DFT-LDA predicts that C1 Cd1 Te2 in R3m has a unit cell volume (hexagonal axes) of 279.8 Å³ and a number of formula units Z of 3.
r²SCAN predicts that Cu2 Sb2 Sr1 in P-3m1 has a volume of the conventional unit cell of 123.5 Å³ and a number of atoms in the cell of 5.
GGA-PBEsol gives As2 Ga2 In1 N1 in Imm2 a volume of the unit cell of 238.6 Å³, a number of formula units Z of 2 and a volume per atom of 19.88 Å³.
PBE+D3 gives Ba2O3 in I41md a unit cell volume of 393.0 Å³ and a number of atoms in the cell of 20.
r2SCAN+SOC gives wulfenite (PbMoO4) in I41/a a cell volume V (24 atoms) of 358.4 Å³.
TM gives Al2 La6 O1 in Fm-3m a unit-cell volume (36 atoms) of 1006 Å³.
rev-vdW-DF2 gives Ge1 Sb2 Se2 Te2 in R3m a cell volume (hexagonal axes) of 598.1 Å³ and a number of atoms in the cell of 21.
MACE-MPA-0 (machine-learned potential) predicts that Cd1 Mg4 Se6 Zn1 in C2/m has a unit cell volume of 506.1 Å³ and a number of formula units Z of 2.
r²SCAN predicts that Br2 Ca1 Cl1 Pb2 Sb1 in P4/mmm has a unit-cell volume (7 atoms) of 239.2 Å³.
MACE-MPA-0 (machine-learned potential) gives zinc-blende InP in F-43m a unit cell volume (Z = 4) of 213.8 Å³.
r²SCAN predicts that Cu1 P1 Pt1 S2 in Cmc21 has a volume of the unit cell of 331.5 Å³ and a number of formula units Z of 4.
PET-OMat-S (machine-learned potential) predicts that Ge2 Si1 Sn1 in P-4m2 has a unit-cell volume of 102.8 Å³ and a number of atoms in the cell of 4.
r2SCAN+rVV10 gives S1 Se3 Sn1 Ti1 in Pm a unit cell volume of 143.2 Å³, a number of atoms in the cell of 6 and a volume per atom of 23.86 Å³.
PET-OMat-S (machine-learned potential) predicts that As1 In2 P1 in Cm has a unit cell volume of 448.4 Å³ and a number of formula units Z of 4.
r²SCAN predicts that Ta2Au in Fmmm has a volume of the unit cell (12 atoms) of 211.3 Å³.
r2SCAN+rVV10 gives I2 Nb2 S1 Se1 in Imm2 a unit cell volume of 622.1 Å³ and a number of formula units Z of 4.
HSE predicts that InAl3SbAs3 in Pm has a cell volume of 206.0 Å³ and a number of formula units Z of 1.
r²SCAN gives Ge1 Pt2 Si1 in P4/mmm a cell volume V of 62.35 Å³ and a number of atoms in the cell of 4.
r²SCAN predicts that Li1 Nb6 Sb4 Te10 in I-43m has a unit cell volume (42 atoms) of 982.4 Å³ and a volume per atom of 23.39 Å³.
r2SCAN+rVV10 gives Ra2 Se4 Zr1 in I4/mmm a cell volume V of 453.7 Å³ and a number of formula units Z of 2.
r2SCAN+D3(BJ) gives Ag3 Mo1 Ru3 Ta1 in P-6m2 a unit-cell volume (Z = 1) of 120.7 Å³.
r²SCAN gives K1 O3 Ta1 in Pm-3m a cell volume V of 63.55 Å³ and a number of formula units Z of 1.
MACE-MPA-0 (machine-learned potential) gives C5 Si4 Sn1 in P3m1 a volume of the unit cell of 116.4 Å³ and a number of formula units Z of 1.
HSE gives Rh2 Ta1 in P63/mmc a cell volume V of 89.73 Å³ and a number of formula units Z of 2.